DFT results

Compound; Symmetry; Case; Method; Result
K2PdI4; I4/mmm; -; r²SCAN+rVV10; "field gradient Vzz (K) -0.24 ×10²¹ V/m²; field gradient's asymmetry (K) 0.00; quadrupole coupling size (K) 0.345 MHz; highest NQR line (K) 0.173 MHz; field gradient Vzz (I) 52.3 ×10²¹ V/m²; field gradient's asymmetry (I) 0.11"
BaAg2SiS4; I222; -; r2SCAN; "electron density of states mass 0.30 m_e; effective density of conduction states at 300 K 4.1e+18 per cm³; distance to the next conduction band 1.32 eV; hole mass 0.49 m_e; hole density of states mass 0.49 m_e; effective density of valence states at 300 K 8.5e+18 per cm³"
SrPdO3; C2/m; biaxially strained by +2% in the (010) plane, cell otherwise fixed; r2SCAN; "lowest optical phonon at the zone centre (negative if imaginary) 30.63 cm⁻¹; mean electronic relative permittivity 5.453; long-wavelength refractive index (mean over directions) 2.335"
Fm-3m Ag(111) on I4/mmm SrO2(001); -; -; r²SCAN+rVV10; "shortest distance across 2.18 Å; interface dipole -0.209 eV"